With DFT (r2SCAN), we obtain for Sr<sub>2</sub>MnPt<sub>4</sub>Si<sub>3</sub> in P-4m2 a total spin moment of 0.00 μB per formula unit.